Simulation summary

With hybrid DFT (HSE06), we obtain for a chemically disordered alloy of Sb1.792Bi0.208S3 [Pnma] an Ec(k ≈ (0.33, 0, 0)) − E_VBM of 2.08 eV and an Ec(k ≈ (0, 0.26, 0)) − E_VBM of 2.10 eV.